DFT results

L12 Ni₃Ge [Pm3̄m] | DFT-PBEsol | unit cell volume (Z = 1): 43.80 Å³ | volume per atom: 10.95 Å³
monoclinic SrCaZr₂Nb₄O₁₆ [C2] | MACE-MPA-0 (machine-learned potential) | conventional cell volume (48 atoms): 604.1 Å³ | volume per atom: 12.58 Å³
L10 PtZn [P4/mmm] | DFT-PBE | unit cell volume: 29.16 Å³ | number of atoms in the cell: 2
Cs4SrCaMg2Bi4 [P1] | DFT-r2SCAN | cell volume V: 1039 Å³ | number of atoms in the cell: 24 | volume per atom: 43.29 Å³
trigonal WMoSe₃Te [P3m1] | PBE+D3(BJ) | volume of the unit cell: 125.0 Å³ | number of formula units Z: 1
hexagonal Sc₄SnN₂Se [P6̄m2] | DFT-PBEsol | unit cell volume: 126.0 Å³ | number of atoms in the cell: 8
tetragonal aluminum monosulfide [I4/mmm] | PET-OMat-S (machine-learned potential) | cell volume: 140.1 Å³ | number of formula units Z: 4 | volume per atom: 17.51 Å³
tetragonal Ni₂PdBe₂ [P4/mmm] | DFT-r2SCAN | unit cell volume (10 atoms): 100.4 Å³
trigonal Mg₈SeTe₇ [P3m1] | DFT-HSE06 | unit cell volume: 524.5 Å³ | number of formula units Z: 1
rhombohedral Sc₄Ir₂Zn [R3̄m] | PET-OMat-S (machine-learned potential) | unit-cell volume (hexagonal axes, Z = 3): 405.6 Å³
orthorhombic strontium orthosilicate [Fddd] | r2SCAN+D3(BJ)-ATM | volume of the unit cell (Z = 8): 838.0 Å³
Sc2WTe5 [P1] | r2SCAN+rVV10 | cell volume (64 atoms): 1836 Å³
orthorhombic InB₃Sb₂As₂ [Amm2] | DFT-PBEsol | conventional cell volume (16 atoms): 303.6 Å³
MgNb3Ni2B4 [Pmmm] | DFT-PBE | cell volume (Z = 1): 115.9 Å³
monoclinic ZnAl₃ [C2/m] | DFT-PBEsol | unit cell volume: 125.8 Å³ | number of atoms in the cell: 8
orthorhombic KLi₂Al₃AsP₃ [Imm2] | r2SCAN+rVV10 | conventional cell volume: 399.4 Å³ | number of atoms in the cell: 20
full-Heusler HfPd₂Sn | DFT-r2SCAN | volume of the conventional unit cell (16 atoms): 282.3 Å³ | volume per atom: 17.64 Å³
rhombohedral CaLa₂SnO₆ [R3̄] | DFT-PBEsol | cell volume (hexagonal axes): 430.9 Å³ | number of atoms in the cell: 30
orthorhombic perovskite lanthanum gallate | DFT-PBEsol | unit cell volume (Z = 4): 235.2 Å³
Sr2CaO3 [C2/c] | DFT-r2SCAN | volume of the conventional unit cell: 769.4 Å³ | number of formula units Z: 8
cubic YMgAu₂ [Fm3̄m] | DFT-r2SCAN | unit cell volume (16 atoms): 328.2 Å³ | volume per atom: 20.51 Å³
cubic KNi₂F₆ [Fm3̄m] | r2SCAN+U | cell volume V (36 atoms): 463.7 Å³
hexagonal zinc selenide | PET-OMat-S (machine-learned potential) | unit-cell volume: 94.61 Å³ | number of formula units Z: 2 | volume per atom: 23.65 Å³
rhombohedral Au₂NiSn [R3m] | DFT-HSE06 | volume of the unit cell (hexagonal axes, Z = 3): 219.2 Å³ | volume per atom: 18.27 Å³